{"formula": "cubic Mg7Ti", "sg": "Fm-3m, no. 225", "xc": "PBE", "volume of the conventional unit cell [Å³]": 700.8, "number of atoms in the cell": 32}
{"formula": "monoclinic Al5Sn2", "sg": "C2/m, no. 12", "xc": "PET-OMAD-S (machine-learned potential)", "volume of the conventional unit cell [Å³]": 277.2, "number of atoms in the cell": 14, "volume per atom [Å³]": 19.80}
{"formula": "rhombohedral LaLuCu2O6", "sg": "R32, no. 155", "xc": "r2SCAN", "volume of the conventional unit cell (hexagonal axes) [Å³]": 330.2, "number of atoms in the cell": 30, "volume per atom [Å³]": 11.01}
{"formula": "CoGaSn", "sg": "F-43m", "xc": "LDA", "volume of the conventional unit cell (Z = 4) [Å³]": 194.8, "volume per atom [Å³]": 16.23}
{"formula": "In5SnBiSb2Te", "sg": "P1", "xc": "BEEF-vdW", "volume of the conventional unit cell [Å³]": 390.2, "number of formula units Z": 1, "volume per atom [Å³]": 39.02}
{"formula": "tetragonal KBaI3", "sg": "P4/mbm, no. 127", "xc": "r2SCAN", "volume of the conventional unit cell (10 atoms) [Å³]": 549.7, "volume per atom [Å³]": 54.97}
{"formula": "B19 TiPd", "sg": "Pmma, no. 51", "xc": "PBEsol", "volume of the conventional unit cell (4 atoms) [Å³]": 60.39, "volume per atom [Å³]": 15.10}
{"formula": "tetragonal CuPtCd4", "sg": "P4/mmm, no. 123", "xc": "r2SCAN+SOC", "volume of the conventional unit cell (6 atoms) [Å³]": 125.0}
{"formula": "Ge3Si2C", "sg": "P3m1", "xc": "GFN1-xTB (tight binding)", "volume of the conventional unit cell [Å³]": 237.1, "number of formula units Z": 2, "volume per atom [Å³]": 19.76}
{"formula": "monoclinic MoWS2Se2", "sg": "Cm, no. 8", "xc": "r2SCAN+rVV10", "volume of the conventional unit cell [Å³]": 232.8, "number of atoms in the cell": 12}
{"formula": "A15 Mo3Si", "sg": "Pm-3n, no. 223", "xc": "PET-OMAD-S (machine-learned potential)", "volume of the conventional unit cell [Å³]": 114.8, "number of atoms in the cell": 8, "volume per atom [Å³]": 14.35}
{"formula": "Heusler TiCu2Al", "xc": "SevenNet-l3i5 (machine-learned potential)", "volume of the conventional unit cell [Å³]": 218.4, "number of atoms in the cell": 16, "volume per atom [Å³]": 13.65}
{"formula": "monoclinic Co2Ir2CuRu2", "sg": "Pm, no. 6", "xc": "PBEsol", "volume of the conventional unit cell [Å³]": 177.6, "number of atoms in the cell": 14, "volume per atom [Å³]": 12.68}
{"formula": "tetragonal Cd2SnSiAs4", "sg": "I-4, no. 82", "xc": "r2SCAN", "volume of the conventional unit cell [Å³]": 417.6, "number of formula units Z": 2}
{"formula": "trigonal ordered Mg0.5Hg0.5Te", "sg": "P3m1, no. 156", "xc": "LDA+SOC", "volume of the conventional unit cell [Å³]": 261.5, "number of atoms in the cell": 8, "volume per atom [Å³]": 32.69}
{"formula": "monoclinic TiVSi4", "sg": "P21/m, no. 11", "xc": "PBE", "volume of the conventional unit cell (12 atoms) [Å³]": 165.6, "volume per atom [Å³]": 13.80}
{"formula": "Eu2BN2Cl", "sg": "R-3m", "xc": "r2SCAN", "volume of the conventional unit cell (hexagonal axes, Z = 3) [Å³]": 355.0}
{"formula": "MgCoNi2B", "sg": "P4/mmm", "xc": "PBEsol", "volume of the conventional unit cell (5 atoms) [Å³]": 54.89, "volume per atom [Å³]": 10.98}
{"formula": "orthorhombic CaTlSn4", "sg": "Immm, no. 71", "xc": "PBEsol", "volume of the conventional unit cell (Z = 2) [Å³]": 320.4, "volume per atom [Å³]": 26.70}
{"formula": "KZnUTe3", "sg": "P21/m", "xc": "r2SCAN+rVV10", "volume of the conventional unit cell (Z = 2) [Å³]": 419.3}
{"formula": "tetragonal NbCuZn2", "sg": "P4/mmm, no. 123", "xc": "HSE06", "volume of the conventional unit cell [Å³]": 58.11, "number of formula units Z": 1, "volume per atom [Å³]": 14.53}
{"formula": "monoclinic Tl2Pb2Se3", "sg": "C2/m, no. 12", "xc": "r2SCAN+rVV10", "volume of the conventional unit cell (Z = 2) [Å³]": 424.9}
{"formula": "triclinic Sc4Zr3O12", "sg": "P-1, no. 2", "xc": "r2SCAN", "volume of the conventional unit cell (38 atoms) [Å³]": 446.1}
{"formula": "normal spinel Mg2TiO4", "sg": "Fd-3m, no. 227", "xc": "AM05", "volume of the conventional unit cell (Z = 8) [Å³]": 593.6}
{"formula": "TiMo3", "sg": "Fm-3m", "xc": "OFR2", "volume of the conventional unit cell (16 atoms) [Å³]": 245.8}
{"formula": "TaSn", "sg": "F-43m", "xc": "mBEEF", "volume of the conventional unit cell (8 atoms) [Å³]": 241.8}
{"formula": "Mg2LaZnAs3", "sg": "P63/mmc", "xc": "HSE06", "volume of the conventional unit cell [Å³]": 345.4, "number of formula units Z": 2}
{"formula": "B2 NiMn", "xc": "r2SCAN", "volume of the conventional unit cell [Å³]": 24.96, "number of atoms in the cell": 2}
{"formula": "Ti4N", "sg": "Pm-3m", "xc": "PBEsol", "volume of the conventional unit cell [Å³]": 69.96, "number of formula units Z": 1, "volume per atom [Å³]": 13.99}
{"formula": "rhombohedral TlYS2", "sg": "R-3m, no. 166", "xc": "r2SCAN", "volume of the conventional unit cell (hexagonal axes, Z = 3) [Å³]": 314.8}
{"formula": "tetragonal Rh2NiAl3", "sg": "P4/mmm, no. 123", "xc": "HSE12s", "volume of the conventional unit cell (6 atoms) [Å³]": 75.25}
{"formula": "cubic LaAlH6", "sg": "Fm-3m, no. 225", "xc": "AM05", "volume of the conventional unit cell (Z = 4) [Å³]": 516.8, "volume per atom [Å³]": 16.15}